Compound; Symmetry; Functional; 400–700 nm absorption cross section per volume of a sphere in water in the small-particle limit [μm²/μm³]; 700–1350 nm absorption cross section per volume of a sphere in water in the small-particle limit [μm²/μm³]
Sc4Ru3Ir; I4/mmm; r²SCAN; 15; 10
CuGa2Mg8; #12; r²SCAN; 7.9; 2.7
TiGa2; Cmmm; r²SCAN; 12; 4.9
HfMgPt2; #63; r²SCAN; 28; 4.3